According to DFT-r2SCAN, YTlTe₄ (space group P4/nbm, tetragonal) has a density of 6.57 g/cm³, an energy above competing phases of 17 meV/atom and a cohesive energy of 3.37 eV/atom.